Simulation summary

compound, space group, system, method, remark, result
rutile GeO2, P42/mnm, Sb on Ge's site next to Si on Ge's site, hybrid DFT (HSE06), shallow levels aren't counted, equilibrium charge state over the whole gap 1 e
HfGa2-type TiAl2, -, -, DFT (r2SCAN), -, ε1 at 633 nm 0.56; absorptive part ε2 of the complex permittivity for 633 nm light 22
MgPt3O6, Cmmm, "V_Pt, Wyckoff position 2b at (0.5, 0, 0)", hybrid DFT (HSE06), further charges may be stable, ε(0/-) − Ev 0.06 eV; Ec − ε(0/-) 1.28 eV; ε(-/2-) − Ev 0.23 eV; Ec − ε(-/2-) 1.10 eV
AgRuO4F, C2/m, -, r²SCAN+SOC, -, valence-band spin splitting 0.00 meV; linear-in-k valence-band spin-splitting parameter 0.00 eV Å; conduction band spin-splitting energy 0.00 meV; spin-splitting parameter α of the conduction band 0.00 eV Å
Tl2PdI2Br2, Pmm2, -, r²SCAN+rVV10, -, "m*h,a 0.38 mₑ; mh* along b 0.69 mₑ; hole effective mass along the c axis 0.69 mₑ"
SrCrIrP2, I-4m2, -, r²SCAN+SOC, -, Cr orbital moment for magnetization along the a axis 0.041 μ_B; P orbital moment for magnetization along the a axis 0.005 μ_B
Cd3Pt4In, I4/mmm, -, DFT (PBEsol), -, elastic stiffness coefficient c33 233.2 GPa; elastic stiffness coefficient c44 68.94 GPa; VRH Poisson's ratio 0.344; vL (polycrystal) 4.034 km/s; aggregate shear-wave velocity VS 1.967 km/s; Debye temperature (elastic) 257.0 K
LiMgFeO3, Imm2, [001] axis strained uniaxially by +1.5%, PET-OMat-S (machine-learned potential), -, average volume per atom 9.5 Å3/atom